Computed values

Q: What does DFT-PBEsol give for ZrCd2Pb (space group P4/mmm, No. 123)?
A: The logarithmically averaged phonon energy ħω_log is 11.9 meV, the λ_L (clean limit) is 43 nm, the ξ_clean is 3708 nm and the λ_ep⟨(ħω)²⟩ is 75 meV².

Q: What does DFT-HSE06 give for Rb2AgVSe4 (space group Fddd)?
A: The theoretical energy gap is 1.98 eV.

Task: estimate the DFT-PBEsol result for hcp Cd (space group P63/mmc, No. 194) (under 1 GPa).
Answer: minimum optical phonon frequency ω_min at the Γ point (imaginary modes negative) 43.28 cm-1

Q: What does r²SCAN+rVV10 give for SiH3Br (space group P21/c, No. 14)?
A: The density is 2.21 g/cm³, the signed distance to the hull of all other phases (positive above) is -12 meV/atom and the atomisation energy per atom is 2.90 eV/atom.

Task: estimate the r²SCAN with independent particles and HSE06's gap result for Na3CdTcO6 (space group C2, No. 5).
Answer: IPA optical dielectric constant 5.29, polarization anisotropy of the absorption onset 0.28 eV, theoretical maximum solar cell efficiency for a film 500 nm thick 18.8 % and optical absorption coefficient α at 589 nm 0.00 per μm

Q: What does DFT-PBE give for CoBe5 (space group F-43m, No. 216)?
A: The net spin moment is 0.00 μB/atom.

Q: What does DFT-r2SCAN give for B2 CoAl (-1.5% (001) biaxial strain, out-of-plane dimension fixed)?
A: The bulk resistivity × MFP, basal plane is 20.37 10⁻¹⁶ Ω m², the ρλ along the c-axis is 17.44 10⁻¹⁶ Ω m², the strain energy is 7.816 meV/atom and the mean biaxial stress (tension positive) is -7.571 GPa.

Task: estimate the r²SCAN+rVV10 result for Cs3Mo2Br9 (space group R3m).
Answer: density 4.76 g/cm³, signed distance to the hull of all other phases (positive above) 8 meV/atom and atomisation energy per atom 3.37 eV/atom